Co₄Nd₂Ba₂O₁₁ in P2/m, #10 by r²SCAN+U => shear modulus 76.5 GPa, Young's modulus 195 GPa, Poisson ratio 0.28, density 6.81 g/cm³, hydrostatic bulk modulus 144 GPa, universal anisotropy index 0.13
C₁₆H₁₀ZnN₄O₂ in P1̄, #2, under 3 GPa by PBEsol+D3(BJ) (remark: doubtful) => electron effective mass 5.69 electron masses
VKRb₂F₆ in P1̄, #2 by r²SCAN+U => electron density of states mass 16 m_e, effective density of conduction states at 300 K 1.6e+21 per cm³, distance to the next conduction band of its spin 2.17 eV, distance to the conduction bottom of the other spin 1.24 eV, hole density of states mass 20 m_e, effective density of valence states at 300 K 2.3e+21 per cm³
monoclinic double perovskite NbInSr₂O₆, absolute temperature 600 K by r2SCAN => frequency below which heat is carried in 100 nm grains (50%) 73 cm-1, frequency below which heat is carried in 100 nm grains (90%) 329 cm-1
Eu₂GeS₄ in P2₁/m, #11 by r2SCAN => distance to the next valence band of its spin 0.00 eV, distance to the valence top of the other spin 2.25 eV
cubic scandium(III) fluoride by SCAN => isotropic shear modulus 46.3 GPa, isotropic Young's modulus 121 GPa, isotropic Poisson's ratio 0.305, elastic constant C11 275 GPa
MnAu8Cu2 in C2/m, (001) surface, 12.1 Å film by HSE06 => work function 4.54 eV
Sn₂AuPd₃La₂ in P3m1, #156, 119Sn Mössbauer resonance by r2SCAN => mean isomer shift against CaSnO3 or SnO2 1.75 mm/s
AlBAs₂ in Cm, #8, Si_B center (site 3 of 3), site fraction 1/8 by r2SCAN => lattice constant a 13.09 Å, lattice constant b 7.536 Å, lattice constant c 6.420 Å, mean distance from the doped site to its 4 nearest neighbours 2.381 Å, change in volume per atom 2.463 %
Ia-3 Ho2O3(110) on Ia-3 Gd2O3(110) by r²SCAN+rVV10 => work of separation 3.07 J/m², shortest distance across 2.23 Å, interface dipole 0.38 eV
carbon dioxide in Pbcn, #60 by HSE06+D3 => calculated band gap 8.33 eV
ZrNbS4 in P2/m by r²SCAN+rVV10 => formation energy -1.44 eV per atom
Be₃GeS₅ in C222₁, #20, temperature: 300, grain: 20 by HSE06 => lattice thermal conductivity in its best direction at 300 K by the Boltzmann equation in HSE06 25.10 W/(m K), mean lattice thermal conductivity with one isotope of each element at 300 K by the Boltzmann equation in HSE06 25.42 W/(m K), share of the heat-carrying phonons' scattering that is by four-phonon collisions at 300 K by the Boltzmann equation in HSE06 3.0 %, free path beyond which half of the heat is carried at 300 K by the Boltzmann equation in HSE06 195.8 nm, lattice thermal conductivity along a at 300 K by the Boltzmann equation in HSE06 21.94 W/(m K), lattice thermal conductivity along b at 300 K by the Boltzmann equation in HSE06 24.38 W/(m K)
(010) ZnCaBaP₂ surface in Cmc2₁, #36, Ba-terminated, with P beneath, from the bulk band edges by r²SCAN+rVV10 => surface ionization energy 2.47 eV
TiSc₂ in P6/mmm, #191 by optB86b-vdW => magnetic moment 0.00 μB per atom
Sr₅B₃O₉F in Pnma, #62 by r2SCAN => field gradient Vzz (F) -0.72 ×10²¹ V/m², field gradient's asymmetry (F) 0.54